Computed values

Calculations on Ni2GeSi in P21/m with PBEsol yield a unit-cell volume (8 atoms) of 101.8 Å³.
Calculations on Th7Ni3 in P63mc with PBE yield a volume of the unit cell (Z = 2) of 522.2 Å³ and a volume per atom of 26.11 Å³.
With r²SCAN, we obtain for rhombohedral Ir<sub>4</sub>Bi<sub>4</sub>Se<sub>3</sub>S in #146 a unit-cell volume (hexagonal axes) of 752.7 Å³, a number of formula units Z of 3 and a volume per atom of 20.91 Å³.
Calculations on cubic ZrAuAl in #216 with r²SCAN yield a volume of the unit cell of 249.1 Å³ and a number of formula units Z of 4.
With rVV10, we obtain for ReSTe in Cm a unit cell volume (Z = 8) of 535.1 Å³.
With r²SCAN, we obtain for Be2Zn in Fd-3m a unit-cell volume of 235.7 Å³ and a number of atoms in the cell of 24.
Calculations on cubic Tl<sub>3</sub>VSe<sub>4</sub> in #217 with r²SCAN yield a unit cell volume of 479.0 Å³ and a number of atoms in the cell of 16.
Calculations on orthorhombic VMn<sub>2</sub>Al<sub>4</sub> in #65 with PBE yield a unit cell volume (14 atoms) of 201.6 Å³.
Calculations on orthorhombic Cu<sub>2</sub>CdSnTe<sub>2</sub>Se<sub>2</sub> in #42 with HSE06 yield a unit cell volume (Z = 4) of 883.5 Å³.
With PBEsol, we obtain for triclinic Ge<sub>3</sub>Se<sub>4</sub>O<sub>2</sub> in #1 a unit cell volume (9 atoms) of 202.6 Å³.
With MS-B86bl, we obtain for NaTaN2 in I-42d a cell volume V of 256.2 Å³ and a number of formula units Z of 4.
Calculations on monoclinic Rb<sub>2</sub>GeS<sub>3</sub> in #12 with r2SCAN+rVV10 yield a unit cell volume (24 atoms) of 719.0 Å³ and a volume per atom of 29.96 Å³.
Calculations on hexagonal SrCaSn<sub>6</sub> in #187 with r²SCAN yield a volume of the conventional unit cell (8 atoms) of 228.2 Å³.
With r2SCAN+rVV10, we obtain for telluronevskite (Bi<sub>3</sub>TeSe<sub>2</sub>) a unit-cell volume (Z = 2) of 379.7 Å³.
Calculations on cubic MoRu in #221 with HISS yield a unit cell volume of 29.45 Å³ and a number of formula units Z of 1.
With r2SCAN+rVV10, we obtain for rhombohedral Sb<sub>2</sub>TeSe<sub>2</sub> in #160 a unit cell volume (hexagonal axes, 15 atoms) of 435.5 Å³ and a volume per atom of 29.03 Å³.
With PET-OMat-S (machine-learned potential), we obtain for cubic Pt<sub>7</sub>Ag in #225 a volume of the conventional unit cell (32 atoms) of 503.7 Å³.
Calculations on TiWNi2Si4 in P2/m with PBE yield a unit-cell volume of 107.5 Å³, a number of formula units Z of 1 and a volume per atom of 13.44 Å³.
With r²SCAN, we obtain for orthorhombic Sc<sub>2</sub>CoNi<sub>2</sub>Si in #63 a unit cell volume (Z = 4) of 323.3 Å³.
With PET-MAD-S 1.6 (machine-learned potential), we obtain for trigonal Bi<sub>3</sub>SbSi<sub>6</sub>S<sub>18</sub> in #143 a volume of the conventional unit cell of 752.9 Å³, a number of atoms in the cell of 28 and a volume per atom of 26.89 Å³.
Calculations on monoclinic CH<sub>3</sub>F in #14 with LDA yield a unit cell volume of 155.4 Å³ and a number of atoms in the cell of 20.
With PBE+D3(BJ), we obtain for tetragonal mercurous bromide (HgBr) in #141 (remark: doubtful) a unit cell volume (16 atoms) of 483.0 Å³.
Calculations on monoclinic C<sub>7</sub>H<sub>5</sub>NO<sub>3</sub>S in #14 with r2SCAN+rVV10 yield a unit cell volume (Z = 4) of 718.8 Å³.
With PET-OMAD-S (machine-learned potential), we obtain for tetragonal HfTi<sub>4</sub>VN<sub>6</sub> in #123 a unit-cell volume of 114.9 Å³ and a number of atoms in the cell of 12.
Calculations on tetragonal Ba<sub>4</sub>Hf<sub>3</sub>O<sub>10</sub> in #139 with MACE-MPA-0 (machine-learned potential) yield a unit cell volume of 537.7 Å³, a number of atoms in the cell of 34 and a volume per atom of 15.82 Å³.
Calculations on monoclinic AgVTe<sub>4</sub> in #12 with r2SCAN+rVV10 yield a volume of the unit cell (Z = 2) of 331.1 Å³.
With SevenNet-0 (machine-learned potential), we obtain for FeNi3P2 in C2/c a volume of the conventional unit cell (Z = 4) of 274.2 Å³.
Calculations on Sc2Fe12P7 in Pm with r²SCAN yield a cell volume of 253.1 Å³, a number of formula units Z of 1 and a volume per atom of 12.05 Å³.
With r²SCAN, we obtain for CuPSe in Pmn21 a unit cell volume of 106.2 Å³ and a number of atoms in the cell of 6.
With r2SCAN+D3(BJ)+SOC, we obtain for orthorhombic K<sub>2</sub>Li<sub>2</sub>TiS<sub>4</sub> in #21 a conventional cell volume of 418.8 Å³ and a number of formula units Z of 2.
Calculations on Pb3SnO in Pm-3m with SevenNet-l3i5 (machine-learned potential) yield a unit cell volume of 136.6 Å³ and a number of formula units Z of 1.
With r2SCAN+D4, we obtain for IrTe6I3 in R-3c a cell volume (hexagonal axes) of 2100 Å³ and a number of formula units Z of 6.